PBE+D3(BJ) run on Re1 Se4 V1 (P-6m2) (remark: another spin order may be lower) finished: total magnetic moment per formula unit = 0.87 μB
DFT-r2SCAN run on Ca2 Pd1 Te1 (Cmcm) finished: total spin moment = 0.00 μB per formula unit
B3LYP run on Gd1 O4 V1 (I41/amd) (remark: in its own antiferromagnetic order) finished: total spin moment = 0.00 μB per formula unit
r²SCAN+rVV10 run on Ga3 Hg1 Te2 (P3m1) finished: total spin moment = 0.00 μB per formula unit
DFT-PBEsol run on Fe1 Ni2 Pt2 Si2 (C2/m) (remark: another spin order may be lower) finished: magnetic moment per formula unit = 2.10 μB
DFT-HSE06 run on Co2 Cu1 F8 Sr1 (Cmmm) (remark: other calculations of this phase find no net moment) finished: magnetic moment = 7.00 μB/formula unit
DFT-HSE06 run on Ac2 Ga1 K1 Se5 (I4/mcm) finished: magnetic moment = 0.00 μB/formula unit
DFT-r2SCAN run on Na1 Ni3 O4 (P-1) (remark: the magnetic order is undecided) finished: total moment μ_tot = 1.00 μB per formula unit